First-principles data

Crystal, Symmetry, Case, Method, Result
CoCu3Al4, P4/mmm, "(001) surface, ending in half a plane of Cu over Al, Cu, Al and Co", r2SCAN meta-GGA, work function 4.5 eV
ZnGaF5, Immm, -, r2SCAN meta-GGA, mean electron effective mass 0.46 electron masses